formula & symmetry & method & result \\
\hline
orthorhombic Hf₂TiCoV₄Ge₄ & Amm2, No. 38 & r²SCAN+rVV10 & volume of the unit cell 369.3 Å³; number of formula units Z 2 \\
triclinic Na₂FeAlMo₂O₁₀ & P1̄, No. 2 & r²SCAN+U & unit cell volume (Z = 1) 178.6 Å³ \\
trigonal RuIrAgCu & P3m1, No. 156 & MACE-MPA-0 (machine-learned potential) & volume of the unit cell 58.22 Å³; number of formula units Z 1 \\
cubic TiAgAl₂ & Fm3̄m, No. 225 & N12 & unit cell volume (16 atoms) 259.7 Å³ \\